Formula; Space group; Method; Result
Ba3Te; C2/m; PET-OMAD-S (machine-learned potential); unit cell volume (Z = 2) 444.3 Å³
ordered Mg0.5Cd0.5S0.5Se0.5; R3m; GGA-PBEsol; "unit cell volume (hexagonal axes) 239.8 Å³; number of atoms in the cell 12"
GaAl2In3P3Sb3; Pmm2; PET-MAD-S 1.6 (machine-learned potential); "unit cell volume 324.7 Å³; number of formula units Z 1; volume per atom 27.06 Å³"
ordered Hf1.5Zr2.5Zn; Amm2; PET-OMat-S (machine-learned potential); "unit-cell volume 425.5 Å³; number of atoms in the cell 20"
Mn4CoBi4; C2/m; r²SCAN; "unit-cell volume 394.7 Å³; number of formula units Z 2; volume per atom 21.93 Å³"
CsNiF4; P4/n; r2SCAN+U; "cell volume V 374.4 Å³; number of atoms in the cell 24"
AuGa7; Fm-3m; r²SCAN; conventional cell volume (Z = 4) 562.3 Å³
ThSbF; I41md; r2SCAN+rVV10; "unit cell volume (Z = 4) 274.3 Å³; volume per atom 22.86 Å³"
alpha-MgPd3; I4/mmm; r²SCAN; "volume of the unit cell 243.0 Å³; number of formula units Z 4"
Ba2MgAu3Zn4; P-4m2; r²SCAN; "volume of the unit cell 230.3 Å³; number of atoms in the cell 10"
In2NAs; P3m1; PW91; unit cell volume (4 atoms) 90.98 Å³
α-tellurium dioxide; -; GGA-PBEsol; volume of the unit cell (12 atoms) 172.6 Å³
La4Ni4As2SbP; Imm2; r²SCAN; "unit cell volume 504.4 Å³; number of formula units Z 2"
AgAlS2; R3m; WC; "unit cell volume (hexagonal axes, 12 atoms) 216.9 Å³; volume per atom 18.07 Å³"
Bi7V24AsO72; C2; r²SCAN; "volume of the unit cell 3187 Å³; number of formula units Z 2"
AgYO2; R-3m; GGA-PBE; "unit cell volume (hexagonal axes) 202.0 Å³; number of formula units Z 3; volume per atom 16.83 Å³"
ordered Rb0.5K0.5AsF4; C2; SevenNet-l3i5 (machine-learned potential); "conventional cell volume 463.0 Å³; number of atoms in the cell 24"
ordered TiS0.8Se1.2; C2/m; r2SCAN+D3(BJ); "unit cell volume 622.4 Å³; number of atoms in the cell 30; volume per atom 20.75 Å³"
CaMg3O4; Cmmm; r²SCAN; "cell volume 167.4 Å³; number of atoms in the cell 16"
IrNi4; Immm; GGA-PBEsol; unit cell volume (10 atoms) 112.2 Å³
FePtCuNi2; Pm; EAM (force field); "cell volume V 118.6 Å³; number of formula units Z 2; volume per atom 11.86 Å³"
BaPbZr2O6; P4/mmm; GGA-PBEsol; volume of the unit cell (Z = 1) 144.7 Å³
LaH2Cl; R-3m; rev-vdW-DF2; "cell volume V (hexagonal axes) 411.3 Å³; number of atoms in the cell 24"
LiP3S2; P-3m1; r²SCAN; "unit cell volume 93.66 Å³; number of atoms in the cell 6; volume per atom 15.61 Å³"
SrCuCrAs2; F222; GGA-PBEsol; "cell volume 388.9 Å³; number of formula units Z 4"
Cs3K2ThP3; C2/m; r2SCAN+rVV10; "unit cell volume 1384 Å³; number of atoms in the cell 36"
PaSb2; P4/nmm; r²SCAN; "unit-cell volume 164.4 Å³; number of formula units Z 2"
wurtzite gallium antimonide; -; GGA-PBE; "unit-cell volume 119.9 Å³; number of atoms in the cell 4"
HfZrSe2Te2; Cm; PBE+D3(BJ); "volume of the unit cell 316.7 Å³; number of formula units Z 2; volume per atom 26.39 Å³"
CSi2; P3m1; GGA-PBEsol; "cell volume V 75.83 Å³; number of formula units Z 2"
ScNi4Al; Cmmm; HSE03; "volume of the conventional unit cell 156.5 Å³; number of atoms in the cell 12"
Rb2Cu2ZrS4; P42/mcm; r²SCAN; unit-cell volume (18 atoms) 439.6 Å³